thallium(I) nitrate-III (space group Pnma, no. 62); r²SCAN; total spin moment 0.00 μB/formula unit
Rb4MgBr6 (space group R-3c); r2SCAN+rVV10; total spin moment 0.00 μB/formula unit
Ba₃Sr₃Ca (space group C2/m, no. 12); r²SCAN; net moment 0.00 μB/formula unit
Ca(OH)2 (space group Pnma); r²SCAN; total spin moment 0.00 μB per formula unit
Ni₂Al₂Si (space group P3̄m1, no. 164); DFT-LDA; magnetic moment 0.00 μB per formula unit
Mg4Si3As6Te (space group R3); r2SCANh; magnetic moment 0.00 μB per formula unit
LiAg₂SbSeS₃ (space group P2₁/c, no. 14); r²SCAN; net magnetic moment 0.00 μB/formula unit
beta-iron monoboride (space group Pnma, no. 62); GGA-PBEsol; magnetic moment per formula unit 1.13 μB
chalcopyrite MgGeSb₂; r²SCAN; total spin moment 0.00 μB per formula unit
RhMo₂O₆ (space group P4₂/mnm, no. 136); r²SCAN; magnetic moment 0.00 μB per formula unit
ScAlN₂ (space group R3̄m, no. 166); r2SCAN+rVV10; magnetic moment per formula unit 0.00 μB
zinc blende boron arsenide; r2SCAN+rVV10; total spin moment 0.00 μB per formula unit
YbV₂O₆ (space group C2/m, no. 12); r2SCAN+U; total magnetic moment per formula unit 0.00 μB
beta-magnesium molybdate; r²SCAN; net magnetic moment 0.00 μB/formula unit
CuSO4·5H2O (space group P-1); r2SCAN+rVV10; magnetic moment 1.00 μB per formula unit
Ni24Ru3OsZn4 (space group Amm2); r²SCAN; net magnetic moment 17.08 μB/formula unit
GeO2 (space group C2/c); HSE; net moment 0.00 μB/formula unit
LuSc(BO3)2 (space group P2/c); r²SCAN; total spin moment per formula unit 0.00 μB
Co₃Sn₂Se₂ (space group R3̄m, no. 166); GGA-PBEsol; magnetic moment 0.85 μB/formula unit
bismuth trifluoride (BiF₃) (space group Fm3̄m, no. 225); r2SCAN+rVV10; net moment 0.00 μB/formula unit
InGaAsP (space group Cc, no. 9); r2SCAN+rVV10; magnetic moment 0.00 μB/formula unit
Mg₂CdTe₃ (space group Cc, no. 9); HSEsol; magnetic moment 0.00 μB/formula unit
MnTi2ZrO6 (space group R3); DFT-LDA (remark: doubtful; another spin order may be lower); magnetic moment 3.01 μB per formula unit
Zr6O (space group P2221); r²SCAN; magnetic moment per formula unit 0.00 μB
PuSi2 (space group I41/amd); GGA-PBEsol (remark: not the ground state); total magnetic moment 5.38 μB/formula unit
Ni₃Ta₇O₂₀ (space group P1̄, no. 2); r²SCAN (remark: the magnetic order is undecided); total magnetic moment per formula unit 2.00 μB
TiCoGe (space group F4̄3m, no. 216); r²SCAN (remark: the magnetic order is undecided); total spin moment 1.0 μB per formula unit
Li2CrHO2 (space group Immm); r²SCAN; net magnetic moment 0.00 μB/formula unit
Ba₂La₅Cu₁₀Au₂ (space group R3̄m, no. 166); r²SCAN; magnetic moment 0.00 μB/formula unit
InTi6S8 (space group P-6); r²SCAN; magnetic moment per formula unit 0.00 μB
WVO₄ (space group Pnc2, no. 30); WC; magnetic moment 2.51 μB/formula unit
Ti2Co3Ge2 (space group R3m); r²SCAN; net moment 1.00 μB/formula unit